Calculated properties

FeCo₄Pt (space group P6/mmm, No. 191) was studied in PBEsol, where its conventional cell volume (Z = 1) equals 69.13 Å³. Mg₅SSeTe₃ (space group R3m, No. 160) was studied in PBEsol, where its conventional cell volume (hexagonal axes) equals 885.0 Å³ and its number of atoms in the cell equals 30. NaNi₂BeAs (space group P4/nmm, No. 129) was studied in r²SCAN+rVV10, where its conventional cell volume equals 135.7 Å³ and its number of atoms in the cell equals 10. Tl₂CaF₄ (space group I4/mmm, No. 139) was studied in PET-MAD-S 1.6 (machine-learned potential), where its conventional cell volume (14 atoms) equals 270.4 Å³.